Computed values

rhombohedral In₃ScO₆ (R3̄, #148) was studied in r2SCAN, where its volume of the unit cell (hexagonal axes, 60 atoms) equals 775.4 Å³.